Calculated properties

## Ru$_{2}$Si (Pnma)
anisotropic Eliashberg theory in r²SCAN results
superconducting temperature by anisotropic Eliashberg theory in r2SCAN, with any correction for spin-orbit coupling: 0.9 K

## Al$_{2}$Ti$_{4}$CO (P-3m1), spin-orbit: if heavy
anisotropic Eliashberg theory in r²SCAN results
superconducting temperature by anisotropic Eliashberg theory in r2SCAN, with any correction for spin-orbit coupling: 0.9 K

## Al$_{3}$B (R-3m), spin-orbit: if heavy
anisotropic Eliashberg theory in r²SCAN results
superconducting temperature by anisotropic Eliashberg theory in r2SCAN, with any correction for spin-orbit coupling: 0.6 K

## ordered Na$_{0.5}$Li$_{0.5}$C$_{6}$ (Pmmm), spin-orbit: if heavy
anisotropic Eliashberg theory in r²SCAN results
superconducting temperature by anisotropic Eliashberg theory in r2SCAN, with any correction for spin-orbit coupling: 2.5 K